- CoCu5 (C2/m): LDA (remark: other calculations of this phase find no net moment) total magnetic moment per formula unit 1.15 μB
- olivine Mn2GeS4: r2SCAN total magnetic moment per formula unit 0.00 μB
- Ta3O7F (Amm2, #38): r2SCAN+rVV10 total magnetic moment per formula unit 0.00 μB
- Mn2ON (Cm, #8): r2SCAN+rVV10 total magnetic moment per formula unit 0.00 μB
- MnFeCoNi5 (Pmm2, #25): r2SCAN (remark: another spin order may be lower) total magnetic moment per formula unit 11.28 μB
- NaSr4As2Te (I4/mcm): PBE total magnetic moment per formula unit 0.94 μB
- Ga4Cr2O9 (P-3c1, #165): r2SCAN+U total magnetic moment per formula unit 0.00 μB
- SrCaSi (Pnma, #62): r2SCAN total magnetic moment per formula unit 0.00 μB
- CaSc2O4 (Pnma, #62): r2SCAN+rVV10 total magnetic moment per formula unit 0.00 μB
- NpNi2Ge2 (I4/mmm, #139): PBEsol (remark: not the ground state) total magnetic moment per formula unit 3.75 μB
- CaMn2As2 (P-3m1, #164): LDA (remark: not the ground state) total magnetic moment per formula unit 4.55 μB
- NaVAs (P4/nmm, #129): r2SCAN total magnetic moment per formula unit 0.00 μB
- LiV4Ru5 (P4/mmm, #123): r2SCAN total magnetic moment per formula unit 0.98 μB
- YCo4Al (P-6m2, #187): r2SCAN total magnetic moment per formula unit 5.5 μB
- Os2TiSn (Fm-3m, #225): r2SCAN total magnetic moment per formula unit 0.00 μB
- ReSiN3 (P-3m1, #164): r2SCAN+rVV10 total magnetic moment per formula unit 0.00 μB
- La3YSn4O14 (R-3m, #166): r2SCAN total magnetic moment per formula unit 0.00 μB
- LaCu15CdZn8Ge7S32 (P-4): r2SCAN total magnetic moment per formula unit 0.00 μB
- NdNi6Ge4 (P-6m2, #187): r2SCAN (remark: 4f moments left out) total magnetic moment per formula unit 0.00 μB
- Sc5SbS4 (Immm, #71): r2SCAN total magnetic moment per formula unit 0.00 μB
- La3Cr5PbO14 (P321, #150): r2SCAN (remark: another spin order may be lower) total magnetic moment per formula unit 15.00 μB
- La7CeAg8O16 (R-3m, #166): B3LYP total magnetic moment per formula unit 1.00 μB
- MnN (I4/mmm, #139): PBEsol total magnetic moment per formula unit 0.00 μB
- CsCl-type BeCo: TPSS total magnetic moment per formula unit 0.33 μB
- Fe3RuAl4 (I4/mmm, #139): r2SCAN total magnetic moment per formula unit 1.93 μB
- ZrV2O6 (Pbca, #61): r2SCAN+U total magnetic moment per formula unit 0.00 μB
- ZnMnO2F2 (Cmmm, #65): optB88-vdW+U (remark: another spin order may be lower) total magnetic moment per formula unit 3.0 μB
- FeGe2 (C2/m, #12): HSEsol (remark: other calculations of this phase find no net moment) total magnetic moment per formula unit 1.22 μB
- Fe4ZnGa (C2/m): HSE06 total magnetic moment per formula unit 10.33 μB
- BiPtO4 (R-3m, #166): r2SCAN+rVV10 total magnetic moment per formula unit 0.00 μB
- TaMnGe4 (C2/m, #12): PBEsol (remark: another spin order may be lower) total magnetic moment per formula unit 1.10 μB
- Lu3MoO6 (R-3): r2SCAN (remark: doubtful: the run may have ended in a false, metastable or unconverged electronic or spin state) total magnetic moment per formula unit 0.26 μB